Simulation summary

Calculations on LiAgSiO3 (Pmm2) with MACE-MPA-0 (machine-learned potential) yield a cell volume of 159.3 Å³ and a number of atoms in the cell of 12. With r2SCANh, we obtain for LiH (Fm-3m) a cell volume of 64.08 Å³ and a number of atoms in the cell of 8. With DFT-r2SCAN, we obtain for ScAlTiO5 (Pbca, no. 61) a cell volume of 721.3 Å³ and a number of formula units Z of 8. Calculations on melilite-type La2Be2GeO7 with DFT-r2SCAN yield a cell volume (Z = 2) of 292.8 Å³ and a volume per atom of 12.20 Å³.